Simulation summary

At the r2SCAN with the coupling to phonons level, Sc6As5S (space group No. 12) shows a r2SCAN Sommerfeld coefficient of 5.87 mJ/(mol K²). At the r2SCAN with the coupling to phonons level, TlBaCu4Se4 (space group Cmmm) shows a r2SCAN Sommerfeld coefficient of 20.10 mJ/(mol K²). At the r2SCAN with the coupling to phonons level, Mo2Si (space group P-31m) shows a r2SCAN Sommerfeld coefficient of 3.36 mJ/(mol K²). At the r2SCAN with the coupling to phonons level, Zr2TaC3 (space group No. 139) shows a r2SCAN Sommerfeld coefficient of 4.59 mJ/(mol K²). According to r2SCAN with the coupling to phonons, Sc5O6 (space group No. 12) has a r2SCAN Sommerfeld coefficient of 14.78 mJ/(mol K²). At the r2SCAN with the coupling to phonons level, TaW (space group No. 227) shows a r2SCAN Sommerfeld coefficient of 4.79 mJ/(mol K²). At the r2SCAN with the coupling to phonons level, Y3As2Te (space group No. 12) shows a r2SCAN Sommerfeld coefficient of 5.07 mJ/(mol K²).